Computed values

C14H18Ag2Cl4N2 in C2/m, #12, (001) in-plane biaxial strain of +1.5%; HSE06+D3; maximum first-shell N–neighbour separation r_max: 1.347 Å; lattice strain Δd/d0 of the (001) planes: -0.729 %
Mn2N in Pnnm, #58, (001) in-plane biaxial strain of -1%; r²SCAN; maximum first-shell N–neighbour separation r_max: 1.955 Å; lattice strain Δd/d0 of the (001) planes: 0.549 %